[DD-RSH-CAM with spin-orbit coupling] alpha′-gallium sesquisulfide (space group No. 9): calculated DD-RSH-CAM E_g(min. direct) − E_g(fundamental) = 0.00 eV
[DD-RSH-CAM with spin-orbit coupling] sodium iodide (space group No. 166): calculated DD-RSH-CAM E_g(min. direct) − E_g(fundamental) = 0.00 eV